With r²SCAN+rVV10, we obtain for GaCrMoTe4 (P21/m) (remark: the magnetic order is undecided) a magnetic moment of 3.23 μB/formula unit.

Calculations on LiCa7Fe8Te8O48 (P1) with r²SCAN+U (remark: the magnetic order is undecided) yield a magnetic moment of 31.00 μB/formula unit.

With DFT-r2SCAN, we obtain for TaFePd6 (P4/mmm) a magnetic moment of 3.97 μB/formula unit.

Calculations on InN (F-43m) with DFT-HSE06 yield a magnetic moment of 0.00 μB/formula unit.